Pd14CuSn in Amm2
functional: DFT (r2SCAN)
Drude plasma frequency: 3.66 eV
vF,rms: 2.62 ×10⁵ m/s
electrical resistivity times electron MFP: 11.8 ×10⁻¹⁶ Ω m²
minimum unscreened plasma frequency: 2.82 eV
ωp,max: 4.22 eV
resistivity–mean free path product along the best axis: 8.84 ×10⁻¹⁶ Ω m²

interface between cobalt arsenide and zinc oxide (0001)
functional: DFT (r2SCAN)
interfacial energy γ: 1.14 J/m2

HfTaO4 in P2/m
functional: r²SCAN+D3(BJ)
E_f: -3.0 eV atom⁻¹

Y6ScIn2 in C2/m
functional: DFT (r2SCAN)
total magnetic moment per atom: 0.0 μB per atom

Li2Mn3PuS6 in C2/m
functional: hybrid DFT (HSE06)
calculated Eg: 1.1 eV

Ca2LaAg6 in P6/mmm
functional: DFT (r2SCAN)
remark: metallic, and in good metals electrons carry most of the heat
B/G ratio: 3.14
vl: 3.25 km/s
transverse elastic wave velocity vt: 1.54 km/s
average sound velocity: 1.73 km/s
TD: 179 K
κph,min: 0.42 W m⁻¹ K⁻¹

Ag2In2GeO6 in C2/m
functional: DFT (r2SCAN)
hole mass along an axis tilted 6° from [10−1]: 1.4 m_e
hole effective mass along b: 1.5 m_e
hole mass along an axis tilted 2° from [101]: 4.5 m_e

BaMgO2 in P4/nmm, La on Ba's site
functional: DD-RSH-CAM
transition level ε(0/1+) measured from the VBM: 5.65 eV
transition level ε(0/1+) measured down from the CBM: 0.02 eV

SrNiTeO6 in P312
functional: r²SCAN+U shifted to the HSE06 gap
ordinary refractive index at 589 nm: 2.35
refractive index at 589 nm for light polarized along c: 2.07

LaPtAs, (110) film, ~7 Å thick, indexed on the ordered crystal's axes
functional: DFT (PBEsol)
IP: 3.6 eV

CsSmSe4 in P4/nbm
functional: r²SCAN+rVV10 shifted to the HSE06 gap
remark: 4f levels left out
calculated E_onset − Eg: 1.05 eV
direct absorption onset at α = 10 μm⁻¹: 2.73 eV
direct contribution to the absorption coefficient at 589 nm: 0.00 per μm
ideal solar cell efficiency η (thickness L = 0.5 μm, direct absorption): 7.3 %

TiMnPt2 in P4/mmm
functional: DFT (PBEsol)
C12: 152.9 GPa
C13: 154.6 GPa
C33: 356.9 GPa
C44: 138.6 GPa
largest local spin magnetic moment μ_spin: 2.948 μB
orbital contribution to the magnetic moment of the most magnetic element: 0.041 μB

Al3H7S in P3m1
functional: r²SCAN+rVV10
effective mass of holes in the a–b plane: 1.7 m_e
hole mass parallel to the c-axis: 12 m_e

Rb2MgZnF6 in P4/mmm, neutral Rb monovacancy (V(Rb)), cell size N_atoms = 30
functional: SOGGA
total spin magnetic moment of the cell: 0.986 μB
largest local spin magnetic moment μ_spin: 0.114 μB

Mn3Si in Fm-3m
functional: MS-PBEl
electronic DOS in a window of about ±0.2 eV centered on the Fermi energy: 0.465 states/eV per atom
average Fermi velocity: 2.789 10⁵ m/s
near-EF spin polarization: -86.26 %
largest local spin magnetic moment μ_spin: 1.406 μB
lab value: ordered moment 0.2 μB (Heusler type, for Mn, Mn II site, approximate)

CaTiIrO6 in P-31c
functional: DFT (r2SCAN)
Ir–O nearest-neighbor distance: 1.93 Å
Ti–O nearest-neighbor distance: 1.96 Å
Ca–O nearest-neighbor distance: 2.37 Å